DFT results

- MnNi3Te4 (space group P-43m): MS1 (remark: not the ground state) net moment 3.00 μB per formula unit